DFT results

AlAuTe2 (Cc)
functional: r²SCAN+rVV10
unit cell volume (16 atoms): 479.2 Å³
volume per atom: 29.95 Å³